YCu9Si2 in I41/amd by DFT (r2SCAN) -> interband imaginary permittivity ε″ at 0.5 eV 125, interband imaginary permittivity ε″ at 0.75 eV 52, interband imaginary permittivity ε″ at 1 eV 36, interband imaginary permittivity ε″ at 1.25 eV 25, interband imaginary permittivity ε″ at 1.5 eV 16, interband imaginary permittivity ε″ at 2 eV 15